| formula | space group | functional | result |
|---|---|---|---|
| CaIr2Sb2 | P4/nmm | r2SCAN | ħω_p 3.71 eV; √⟨v_F²⟩ 5.29 ×10⁵ m/s; ρλ 19.9 ×10⁻¹⁶ Ω m²; lowest plasma frequency ω_p 2.05 eV; Drude plasma energy (maximum over directions) 4.30 eV; ρλ along the most favorable axis 15.0 ×10⁻¹⁶ Ω m² |
| RhNb2Ta | Ama2 | r2SCAN | ħω_p 3.71 eV; √⟨v_F²⟩ 4.37 ×10⁵ m/s; ρλ 16.2 ×10⁻¹⁶ Ω m²; lowest plasma frequency ω_p 3.70 eV; Drude plasma energy (maximum over directions) 3.72 eV; ρλ along the most favorable axis 15.8 ×10⁻¹⁶ Ω m² |
| Sn3PdIr2Sc3 | P-62m | r2SCAN | ħω_p 2.26 eV; √⟨v_F²⟩ 4.58 ×10⁵ m/s; ρλ 49.1 ×10⁻¹⁶ Ω m²; lowest plasma frequency ω_p 1.46 eV; Drude plasma energy (maximum over directions) 3.32 eV; ρλ along the most favorable axis 26.8 ×10⁻¹⁶ Ω m² |
| MnLaGe2 | P21/m | r2SCAN | ħω_p 2.30 eV; √⟨v_F²⟩ 2.83 ×10⁵ m/s; ρλ 29.9 ×10⁻¹⁶ Ω m²; lowest plasma frequency ω_p 2.01 eV; Drude plasma energy (maximum over directions) 2.66 eV; ρλ along the most favorable axis 23.5 ×10⁻¹⁶ Ω m² |
| GaZnScGe | Pmmm | r2SCAN | ħω_p 6.67 eV; √⟨v_F²⟩ 8.19 ×10⁵ m/s; ρλ 9.99 ×10⁻¹⁶ Ω m²; lowest plasma frequency ω_p 6.41 eV; Drude plasma energy (maximum over directions) 7.13 eV; ρλ along the most favorable axis 8.80 ×10⁻¹⁶ Ω m² |
| Tl2Se | P-3m1 | r2SCAN+rVV10 | ħω_p 0.66 eV; √⟨v_F²⟩ 3.84 ×10⁵ m/s; ρλ 485 ×10⁻¹⁶ Ω m²; lowest plasma frequency ω_p 0.62 eV; Drude plasma energy (maximum over directions) 0.73 eV; ρλ along the most favorable axis 376 ×10⁻¹⁶ Ω m² |
| AlMgSc6 | P4/mmm | r2SCAN | ħω_p 2.62 eV; √⟨v_F²⟩ 2.47 ×10⁵ m/s; ρλ 19.9 ×10⁻¹⁶ Ω m²; lowest plasma frequency ω_p 2.16 eV; Drude plasma energy (maximum over directions) 2.82 eV; ρλ along the most favorable axis 17.0 ×10⁻¹⁶ Ω m² |
| Sn2TiHf3C2 | P3m1 | r2SCAN | ħω_p 4.86 eV; √⟨v_F²⟩ 6.27 ×10⁵ m/s; ρλ 14.3 ×10⁻¹⁶ Ω m²; lowest plasma frequency ω_p 3.04 eV; Drude plasma energy (maximum over directions) 5.55 eV; ρλ along the most favorable axis 11.3 ×10⁻¹⁶ Ω m² |
| In3Ag2CuLa3 | P-62m | r2SCAN | ħω_p 2.42 eV; √⟨v_F²⟩ 2.94 ×10⁵ m/s; ρλ 27.1 ×10⁻¹⁶ Ω m²; lowest plasma frequency ω_p 1.87 eV; Drude plasma energy (maximum over directions) 3.26 eV; ρλ along the most favorable axis 14.9 ×10⁻¹⁶ Ω m² |
| Cu9Ag | Cmmm | r2SCAN | ħω_p 8.44 eV; √⟨v_F²⟩ 10.8 ×10⁵ m/s; ρλ 7.76 ×10⁻¹⁶ Ω m²; lowest plasma frequency ω_p 8.36 eV; Drude plasma energy (maximum over directions) 8.54 eV; ρλ along the most favorable axis 7.67 ×10⁻¹⁶ Ω m² |
| Zn8Mg3Ca3 | Immm | r2SCAN | ħω_p 4.53 eV; √⟨v_F²⟩ 6.16 ×10⁵ m/s; ρλ 15.7 ×10⁻¹⁶ Ω m²; lowest plasma frequency ω_p 3.95 eV; Drude plasma energy (maximum over directions) 5.14 eV; ρλ along the most favorable axis 12.6 ×10⁻¹⁶ Ω m² |
| CuPdLa2Si2 | P-6m2 | r2SCAN | ħω_p 3.01 eV; √⟨v_F²⟩ 4.97 ×10⁵ m/s; ρλ 28.2 ×10⁻¹⁶ Ω m²; lowest plasma frequency ω_p 0.73 eV; Drude plasma energy (maximum over directions) 3.65 eV; ρλ along the most favorable axis 19.3 ×10⁻¹⁶ Ω m² |
| LaYRhPd | F-43m | r2SCAN | ħω_p 5.24 eV; √⟨v_F²⟩ 6.74 ×10⁵ m/s; ρλ 12.2 ×10⁻¹⁶ Ω m² |
| MgAg2SbSe4 | I-4 | r2SCAN+rVV10 | ħω_p 1.42 eV; √⟨v_F²⟩ 2.06 ×10⁵ m/s; ρλ 56.0 ×10⁻¹⁶ Ω m²; lowest plasma frequency ω_p 0.81 eV; Drude plasma energy (maximum over directions) 1.65 eV; ρλ along the most favorable axis 42.3 ×10⁻¹⁶ Ω m² |
| Y2ScAl2 | P4/mbm | r2SCAN | ħω_p 2.13 eV; √⟨v_F²⟩ 2.33 ×10⁵ m/s; ρλ 27.3 ×10⁻¹⁶ Ω m²; lowest plasma frequency ω_p 1.95 eV; Drude plasma energy (maximum over directions) 2.46 eV; ρλ along the most favorable axis 20.0 ×10⁻¹⁶ Ω m² |
| InPtPdTi | F-43m | r2SCAN | ħω_p 3.99 eV; √⟨v_F²⟩ 3.60 ×10⁵ m/s; ρλ 11.8 ×10⁻¹⁶ Ω m² |
| MgZr4Te8 | C2/m | r2SCAN+rVV10 | ħω_p 2.86 eV; √⟨v_F²⟩ 4.90 ×10⁵ m/s; ρλ 30.3 ×10⁻¹⁶ Ω m²; lowest plasma frequency ω_p 1.06 eV; Drude plasma energy (maximum over directions) 3.45 eV; ρλ along the most favorable axis 21.1 ×10⁻¹⁶ Ω m² |
| CaMg11Zn | C2/m | r2SCAN | ħω_p 4.81 eV; √⟨v_F²⟩ 7.32 ×10⁵ m/s; ρλ 16.6 ×10⁻¹⁶ Ω m²; lowest plasma frequency ω_p 4.53 eV; Drude plasma energy (maximum over directions) 5.31 eV; ρλ along the most favorable axis 14.5 ×10⁻¹⁶ Ω m² |
| InAgLa2 | Fm-3m | r2SCAN | ħω_p 2.65 eV; √⟨v_F²⟩ 3.16 ×10⁵ m/s; ρλ 27.1 ×10⁻¹⁶ Ω m²; spin polarization of the current -20 % |
| Hf2IrZn | P4/mmm | r2SCAN | ħω_p 4.57 eV; √⟨v_F²⟩ 5.39 ×10⁵ m/s; ρλ 13.1 ×10⁻¹⁶ Ω m²; lowest plasma frequency ω_p 3.50 eV; Drude plasma energy (maximum over directions) 5.03 eV; ρλ along the most favorable axis 11.4 ×10⁻¹⁶ Ω m² |
| PtIr2 | Immm | r2SCAN | ħω_p 7.93 eV; √⟨v_F²⟩ 5.50 ×10⁵ m/s; ρλ 4.62 ×10⁻¹⁶ Ω m²; lowest plasma frequency ω_p 7.54 eV; Drude plasma energy (maximum over directions) 8.25 eV; ρλ along the most favorable axis 4.35 ×10⁻¹⁶ Ω m² |
| IrYb2Ge2 | C2/m | r2SCAN | ħω_p 2.63 eV; √⟨v_F²⟩ 1.71 ×10⁵ m/s; ρλ 20.6 ×10⁻¹⁶ Ω m²; lowest plasma frequency ω_p 1.36 eV; Drude plasma energy (maximum over directions) 3.79 eV; ρλ along the most favorable axis 11.6 ×10⁻¹⁶ Ω m² |
| V4WMn3 | P4/mmm | r2SCAN | ħω_p 3.41 eV; √⟨v_F²⟩ 3.78 ×10⁵ m/s; ρλ 18.1 ×10⁻¹⁶ Ω m²; lowest plasma frequency ω_p 0.69 eV; Drude plasma energy (maximum over directions) 4.15 eV; ρλ along the most favorable axis 12.4 ×10⁻¹⁶ Ω m² |
| MnLaSe3 | Pnma | r2SCAN | ħω_p 1.31 eV; √⟨v_F²⟩ 2.18 ×10⁵ m/s; ρλ 70.7 ×10⁻¹⁶ Ω m²; lowest plasma frequency ω_p 1.01 eV; Drude plasma energy (maximum over directions) 1.51 eV; ρλ along the most favorable axis 55.3 ×10⁻¹⁶ Ω m² |
| Sr2Ag4Zn | P21/m | r2SCAN | ħω_p 3.63 eV; √⟨v_F²⟩ 5.56 ×10⁵ m/s; ρλ 22.8 ×10⁻¹⁶ Ω m²; lowest plasma frequency ω_p 2.81 eV; Drude plasma energy (maximum over directions) 4.33 eV; ρλ along the most favorable axis 17.3 ×10⁻¹⁶ Ω m² |
| Ni2TiSr | P4/mmm | r2SCAN | ħω_p 3.81 eV; √⟨v_F²⟩ 3.84 ×10⁵ m/s; ρλ 14.1 ×10⁻¹⁶ Ω m²; lowest plasma frequency ω_p 2.49 eV; Drude plasma energy (maximum over directions) 4.32 eV; ρλ along the most favorable axis 11.8 ×10⁻¹⁶ Ω m² |
| PtY2La | Cmcm | r2SCAN | ħω_p 2.55 eV; √⟨v_F²⟩ 2.95 ×10⁵ m/s; ρλ 24.1 ×10⁻¹⁶ Ω m²; lowest plasma frequency ω_p 2.15 eV; Drude plasma energy (maximum over directions) 2.84 eV; ρλ along the most favorable axis 20.6 ×10⁻¹⁶ Ω m² |
| MgAu7 | I4/mmm | r2SCAN | ħω_p 7.15 eV; √⟨v_F²⟩ 11.3 ×10⁵ m/s; ρλ 11.5 ×10⁻¹⁶ Ω m²; lowest plasma frequency ω_p 6.69 eV; Drude plasma energy (maximum over directions) 7.36 eV; ρλ along the most favorable axis 11.0 ×10⁻¹⁶ Ω m² |
| ZrSc3Sb2 | P-4m2 | r2SCAN | ħω_p 2.39 eV; √⟨v_F²⟩ 2.76 ×10⁵ m/s; ρλ 24.5 ×10⁻¹⁶ Ω m²; lowest plasma frequency ω_p 1.62 eV; Drude plasma energy (maximum over directions) 2.69 eV; ρλ along the most favorable axis 19.5 ×10⁻¹⁶ Ω m² |
| SrAuBi | P63/mmc | r2SCAN+rVV10 | ħω_p 1.41 eV; √⟨v_F²⟩ 7.29 ×10⁵ m/s; ρλ 194 ×10⁻¹⁶ Ω m²; lowest plasma frequency ω_p 0.62 eV; Drude plasma energy (maximum over directions) 1.67 eV; ρλ along the most favorable axis 143 ×10⁻¹⁶ Ω m² |
| Zn3La2Si | Fmmm | r2SCAN | ħω_p 2.46 eV; √⟨v_F²⟩ 2.92 ×10⁵ m/s; ρλ 26.2 ×10⁻¹⁶ Ω m²; lowest plasma frequency ω_p 2.05 eV; Drude plasma energy (maximum over directions) 2.65 eV; ρλ along the most favorable axis 21.2 ×10⁻¹⁶ Ω m² |
| Sr8NiPd2 | C2/m | r2SCAN+rVV10 | ħω_p 1.89 eV; √⟨v_F²⟩ 3.14 ×10⁵ m/s; ρλ 47.0 ×10⁻¹⁶ Ω m²; lowest plasma frequency ω_p 1.58 eV; Drude plasma energy (maximum over directions) 2.26 eV; ρλ along the most favorable axis 35.8 ×10⁻¹⁶ Ω m² |